Computed values

Formula	Symmetry	Method	Electron mean free path λ (300 K) [nm]
SmNiC₂	Amm2, #38	phonons alone in PBEsol, at 300 K	3.4